DFT results

Crystal, Space group, Theory, Result
In5Bi, R32, DFT (r2SCAN), cohesive energy 2.34 eV/atom; states at Fermi level 0.46 per eV per atom; unenhanced Sommerfeld coefficient 6.54 mJ/(mol K²); density 7.80 g/cm³; formation energy with spin-orbit coupling 0.034 eV/atom
Ta6Co7, R-3m, DFT (r2SCAN), cohesive energy 6.34 eV/atom; states at Fermi level 0.82 per eV per atom; unenhanced Sommerfeld coefficient 25.2 mJ/(mol K²); density 14.21 g/cm³; formation energy with spin-orbit coupling -0.132 eV/atom
Ti5WMn6, Cmmm, DFT (r2SCAN), cohesive energy 4.33 eV/atom; states at Fermi level 0.73 per eV per atom; unenhanced Sommerfeld coefficient 20.8 mJ/(mol K²); density 7.84 g/cm³; formation energy with spin-orbit coupling -0.099 eV/atom
In7Bi, Fm-3m, DFT (r2SCAN), cohesive energy 2.35 eV/atom; states at Fermi level 0.43 per eV per atom; unenhanced Sommerfeld coefficient 8.16 mJ/(mol K²); density 7.68 g/cm³; formation energy with spin-orbit coupling 0.029 eV/atom
Ti2Co3Zn, P4/mmm, DFT (r2SCAN), cohesive energy 4.48 eV/atom; states at Fermi level 0.58 per eV per atom; unenhanced Sommerfeld coefficient 8.22 mJ/(mol K²); density 7.36 g/cm³
BaSrCu3AmO7, Pmm2, DFT (r2SCAN), cohesive energy 4.87 eV/atom; states at Fermi level 0.37 per eV per atom; unenhanced Sommerfeld coefficient 11.3 mJ/(mol K²); density 7.53 g/cm³; formation energy with spin-orbit coupling -1.996 eV/atom
Sc3Bi2Te, C2/m, r²SCAN+rVV10, cohesive energy 4.39 eV/atom; states at Fermi level 0.39 per eV per atom; unenhanced Sommerfeld coefficient 5.52 mJ/(mol K²); density 7.17 g/cm³; formation energy with spin-orbit coupling -1.003 eV/atom
WI6, P-31m, r²SCAN+rVV10, cohesive energy 2.54 eV/atom; states at Fermi level 0.06 per eV per atom; unenhanced Sommerfeld coefficient 1.05 mJ/(mol K²); density 6.16 g/cm³; formation energy with spin-orbit coupling -0.097 eV/atom